Computed values

Ni4ZnAl3 (P4/mmm), Ga substituting for Al (site 1 of 2), 1 in 12
functional: DFT-r2SCAN
unit-cell parameter a: 2.866 angstrom
cell length c: 11.39 angstrom
⟨d⟩ from the doped site to its 8 NNs: 2.481 angstrom
volume change per atom: 0.068 %